DFT results

ZnIn$_2$GeN$_4$ (space group Pmn2$_1$) by r2SCAN => unit-cell volume 213.9 Å³, number of formula units Z 2
Cs7Bi5Sb6 (space group R-3m) by r²SCAN+rVV10 => cell volume (hexagonal axes, Z = 3) 2145 Å³
LuZrTc$_4$ (space group F$\bar{4}$3m) by r2SCAN => unit cell volume (Z = 4) 415.4 Å³
ScHfCo4 (space group F-43m) by PET-OMat-S (machine-learned potential) => volume of the unit cell 321.2 Å³, number of atoms in the cell 24, volume per atom 13.38 Å³
Lu$_5$BiSe$_4$ (space group Immm) by PET-OMAD-S (machine-learned potential) => cell volume V 468.0 Å³, number of atoms in the cell 20
P$_2$Se$_5$ (space group P2$_1$/c) by r2SCAN => unit-cell volume (Z = 4) 814.0 Å³
Ti6GaPb (space group P-6m2) by PBE => volume of the unit cell (Z = 1) 140.4 Å³, volume per atom 17.55 Å³
HfTiSi$_2$ (space group Amm2) by r²SCAN+SOC => cell volume V 127.1 Å³, number of formula units Z 2
RbAuH$_3$ (space group I4/mmm) by r²SCAN+rVV10 => volume of the unit cell (Z = 4) 309.4 Å³
CaGa$_6$ (space group P4/mmm) by r2SCAN => cell volume 278.3 Å³, number of formula units Z 2
CoPb$_2$I$_6$ (space group C2/m) by LDA => cell volume V (Z = 2) 641.3 Å³
MgSnO$_3$ (space group P4mm) by MACE-MPA-0+D3(BJ) (machine-learned potential) => conventional cell volume 68.19 Å³, number of formula units Z 1
CsS2O6 (space group Fd-3m) by r²SCAN+D4 => cell volume V 787.6 Å³, number of formula units Z 8
Cu$_6$AlSn (space group P$\bar{6}$m2) by PET-OMat-S (machine-learned potential) => cell volume (Z = 1) 107.5 Å³
Cu2Ag3 (space group C2/m) by SOGGA => volume of the conventional unit cell (Z = 2) 144.3 Å³
MgPb2ZnS4 (space group I-4) by PET-OMAD-S (machine-learned potential) (remark: doubtful: the cell's symmetry or starting geometry may have kept it from a lower structure) => cell volume 422.7 Å³, number of formula units Z 2
TaAuZn$_2$ (space group Fm$\bar{3}$m) by MACE-MPA-0 (machine-learned potential) => unit cell volume 253.2 Å³, number of atoms in the cell 16
IrNiCu (space group P3m1) by PET-OMat-S (machine-learned potential) => volume of the unit cell (Z = 1) 38.09 Å³, volume per atom 12.70 Å³
L12 TaCo$_3$ by EAM (force field) => conventional cell volume 49.33 Å³, number of formula units Z 1, volume per atom 12.33 Å³
NbN (space group I4$_1$md) by PBEsol => volume of the conventional unit cell 85.20 Å³, number of atoms in the cell 8
RbClF (space group I4/mmm) by r²SCAN+rVV10 => unit cell volume 287.3 Å³, number of formula units Z 4
CdZn6S7 (space group R3m) by PBEsol => unit cell volume (hexagonal axes) 837.2 Å³, number of atoms in the cell 42, volume per atom 19.93 Å³
Bi2O2ICl (space group P4mm) by r²SCAN+rVV10 => cell volume (6 atoms) 129.3 Å³
YbAl$_2$ (space group Fd$\bar{3}$m) by B3LYP => unit-cell volume 517.9 Å³, number of formula units Z 8
LaScRh2Te2 (space group P-4m2) by SCAN+rVV10 => unit cell volume 135.9 Å³, number of formula units Z 1
Co$_3$Au (space group Pm$\bar{3}$m) by PBEsol => cell volume V (Z = 1) 48.38 Å³
Ru$_3$GaC (space group Pm$\bar{3}$m) by r²SCAN+rVV10 => unit cell volume (5 atoms) 63.33 Å³
CsMgI$_3$ (space group P6$_3$/mmc) by r2SCAN => unit cell volume (10 atoms) 419.7 Å³
Y$_3$Sc$_3$NiTe$_2$ (space group P$\bar{6}$2m) by PBE => unit cell volume 218.9 Å³, number of formula units Z 1, volume per atom 24.32 Å³
ZrNi$_5$Pt$_3$ (space group Imm2) by EAM (force field) => unit cell volume 235.9 Å³, number of formula units Z 2
Ti$_3$Be$_7$Si$_2$ (space group R3m) by r2SCAN => unit cell volume (hexagonal axes) 388.1 Å³, number of atoms in the cell 36
AuCo$_2$BiO$_4$ (space group C2/m) by PBEsol => conventional cell volume (Z = 2) 191.4 Å³, volume per atom 11.96 Å³